Formula, Symmetry, System, Theory, Size of cubic forces relative to harmonic forces in per cent for classical thermal motion, 4ph percentage of the scattering rate of heat-carrying modes, Percentage of κ_lat carried by phonon coherences
Dion–Jacobson CsBiNb2O7, -, evaluated at temperature T = 300 K, r2SCAN, 15, 13, 20
NiRhF6, "R-3, rhombohedral", evaluated at temperature T = 300 K, r²SCAN+U, 18, 8, 3
Cu2MgO3, "Pmmn, orthorhombic", evaluated at temperature T = 300 K, r2SCAN, 19, 6, 2
Ca4PtO6, "R-3c, rhombohedral", evaluated at temperature T = 300 K, r2SCAN, 16, 9, 14
Ca2HfTiO6, P21/c, at 300 K, r2SCAN, 15, 8, 15
Ca2CdP2, Cmc21, at 300 K, r2SCAN, 18, 4, 6
half-Heusler TmNiSb, -, evaluated at temperature T = 300 K, r2SCAN, 14, 7, 1
zirconium tungstate (ZrW2O8), "C2/m, monoclinic", evaluated at temperature T = 300 K, r²SCAN+rVV10, 14, 14, 11